First-principles data

| Formula | Space group | Case | Functional | Remark | Result |
|---|---|---|---|---|---|
| K3GdSi2O7 | P63/mcm | - | r2SCAN | - | K-projected ⟨ωph⟩ 123 cm^-1; Gd-projected ⟨ωph⟩ 146 cm^-1; Si-projected ⟨ωph⟩ 593 cm^-1; O-projected ⟨ωph⟩ 445 cm^-1 |
| Rb5GaI6 | C2/m | - | r2SCAN+rVV10 | - | mean Bader effective charge QB of Rb 0.82 e; mean Bader effective charge QB of Ga 0.60 e; mean Bader effective charge QB of I -0.78 e |
| orthorhombic LiNaTa2Se6 | Amm2 | - | PBEsol | - | hole conductivity effective mass (directional harmonic mean) 0.693 mₑ |
| tetragonal Zr3MnRu4 | P4/mmm | - | r2SCAN | - | electric field gradient Vzz at Mn 0.71 ×10²¹ V/m²; EFG asymmetry parameter η at the Mn site 0.48; magnitude of the Mn quadrupole coupling constant 5.67 MHz; highest Mn NQR frequency 1.63 MHz |
| orthorhombic Ti2PdC | Cmcm | - | r2SCAN | - | computed band gap 0.00 eV |
| rhombohedral Mg2In3CrS8 | R-3m | - | r2SCAN+SOC | - | orbital moment of Cr for c-axis magnetisation -0.022 Bohr magnetons |
| hexagonal Bi3OTe3 | P6_3/m | - | r2SCAN+rVV10 | - | electric field gradient Vzz at Bi -57.0 ×10²¹ V/m²; EFG asymmetry parameter η at the Bi site 0.70; magnitude of the Bi quadrupole coupling constant 582 MHz; highest Bi NQR frequency 93.0 MHz; electric field gradient Vzz at O -9.30 ×10²¹ V/m²; EFG asymmetry parameter η at the O site 0.00 |
| cubic MoFe3 | Fm-3m | - | r2SCAN | - | formation energy 0.12 eV atom⁻¹ |
| wakefieldite (YVO4) | - | molybdenum-for-vanadium substitution (Mo_V) | r2SCAN with HSE06 band edges | further charges may be stable | zero-phonon line for hole capture in charge state 0 3.51 eV; dFC (hole capture, initial charge state 0) 1.10 eV; average vibrational quantum for hole capture by a center of charge 0 79 meV; lower-bound Huang-Rhys factor for capture of a hole by the defect with charge 0 13.9; classical hole capture barrier (q = 0) 1.31 eV; Eem (radiative h⁺ capture, initial charge 0) 2.40 eV |
| AlxGa1−xN (x = 0.6875)–AlxGa1−xN (x = 0.25) heterointerface, strained to AlN (0001) | - | - | HSE06+SOC | - | conduction band offset (Al0.25Ga0.75N relative to Al0.6875Ga0.3125N) -0.573 eV; computed Eg(Al0.6875Ga0.3125N) 4.797 eV; computed Eg(Al0.25Ga0.75N) 3.856 eV |
| monoclinic Sc4CTe2S | P2/m | - | r2SCAN | - | elastic stiffness C46 9.2 GPa |
| orthorhombic CaAgGa | Imm2 | - | r2SCAN | - | formation energy -0.46 eV atom⁻¹ |
| triclinic Bi2AuPuO8 | P-1 | - | r2SCAN+U | - | net magnetization 0.08 Bohr magnetons per atom |
| cubic SrPtSi | P2_13 | - | r2SCAN | - | elastic stiffness C11 115 GPa; elastic stiffness C12 73.6 GPa; elastic stiffness C44 38.1 GPa |
| AgP3O8 | C2/m | - | r2SCAN | - | formation energy -1.91 eV atom⁻¹ |
| amorphous ZrO2 | - | C on Zr's site, mean over sites | HSE06 | this method failed its lab check; a learned potential made the glass; only 3 of 6 sites gave a value | U_eff = E(q+1) + E(q−1) − 2E(q) at q = -1 -1.31 eV |
| tetragonal La2SbO | P4/nmm | - | r2SCAN+rVV10 | metallic, and in good metals electrons carry most of the heat | Wiedemann–Franz estimate of the electron thermal conductivity in r2SCAN at 300 K 16 W/(m·K); Pugh's ductility index (B/G) 2.11; longitudinal wave velocity 4.35 km s⁻¹; transverse speed of sound 2.34 km s⁻¹; average elastic wave velocity vm 2.62 km s⁻¹; Debye temperature (ΘD) 264 K; minimum lattice thermal conductivity 0.58 W/(m·K) |
| LaBiO4 | I41/a | - | r2SCAN+SOC | - | S (undoped, τ ∝ 1/DOS, 900 K) -870 μV/K |
| Cs3LiSc2Cl9 | P-3m1 | - | HSE06 | - | computed band gap 0.00 eV |
| RbAuI3 | C2/m | - | r2SCAN+rVV10 | - | elastic stiffness C11 23.8 GPa; elastic stiffness C12 8.2 GPa; elastic stiffness C13 13.7 GPa; elastic stiffness C22 29.5 GPa; elastic stiffness C23 13.0 GPa; elastic stiffness C33 16.2 GPa |
| orthorhombic Ag2SbS3 (1 0 0) surface | Imm2 | t_film = 9.2 Å | LDA | - | computed band gap 0.97 eV |
| La3Mg2Pt2AuIn | Amm2 | - | r2SCAN | - | La 5d contribution to N(EF) in states per eV per La atom 1.03; La 4f contribution to N(EF) in states per eV per La atom 0.14; Pt 5d contribution to N(EF) in states per eV per Pt atom 0.16; Au 5d contribution to N(EF) in states per eV per Au atom 0.064; In 5s contribution to N(EF) in states per eV per In atom 0.044; In 5p contribution to N(EF) in states per eV per In atom 0.97 |
| tetragonal LaPt3As | P4/nmm | - | r2SCAN | - | total DOS at the Fermi energy calculated with SOC 0.37 per eV per atom |
| RbCsSe | P4/nmm | - | PBEsol | - | electron effective mass 0.31 mₑ |
| orthorhombic Rb2As3 | Fmmm | - | r2SCAN+rVV10 | - | net magnetization 0.00 Bohr magnetons per atom |
| monoclinic Ga2O3 | - | complex of an aluminum-for-gallium substitution and a zirconium-for-gallium substitution (AlGa–ZrGa) | HSE06 | - | binding energy Eb (energy cost of separating the pair) for Al_Ga^0 + Zr_Ga^+1 -> (Al_Ga-Zr_Ga)^+1 0.03 eV |
| tetragonal Mg2Ag6Al | P4_2/mnm | - | r2SCAN | - | magnitude of the Al quadrupole coupling constant 3.68 MHz; highest Al NQR frequency 1.09 MHz |
| VTc | Pm-3m | - | r2SCAN | - | compression modulus 273 GPa |
| rhombohedral Ba2Rh6SnAs | R-3 | - | r2SCAN | - | Drude plasma energy ħΩ_p 2.49 eV; root-mean-square Fermi velocity 2.30 ×10⁵ m/s; λ × ρ0 19.3 ×10⁻¹⁶ Ω m²; minimum plasma energy ħω_p 1.72 eV; maximum plasma energy ħω_p 2.80 eV; product of resistivity and electron mean free path along the most favourable axis 15.7 ×10⁻¹⁶ Ω m² |
| cubic ScGaF6 | Fm-3m | p-type conduction | HSE06+SOC | - | thermoelectric power at 600 K and a carrier density of 1e+18 cm⁻³ 866 μV/K; thermoelectric power at 600 K and a carrier density of 1e+19 cm⁻³ 668 μV/K; thermoelectric power at 600 K and a carrier density of 1e+20 cm⁻³ 470 μV/K; thermoelectric power at 600 K and a carrier density of 1e+21 cm⁻³ 271 μV/K |
| tetragonal Ti3Mn4Ga | P4/mmm | - | r2SCAN | - | computed band gap 0.00 eV |
| tetragonal Li2Sn5 | P4/mbm | - | r2SCAN | - | maximum ρλ over the transport axes 11.0 ×10⁻¹⁶ Ω m² |